First-principles data

Within DFT-PBE, Co3MnMg2 (space group P63/mmc, No. 194) is found to have a mass per unit volume of 5.80 g/cm^3, a formation energy with respect to competing phases of 28 meV atom⁻¹, a crystal binding energy relative to isolated atoms of 3.66 eV atom⁻¹ and a N(E_F) of 0.98 per eV per atom.